Compound	Symmetry	Method	Unit-cell volume (hexagonal axes) [Å³]	Number of atoms in the cell
Co4AlSi3	R3	r2SCAN	261.4	24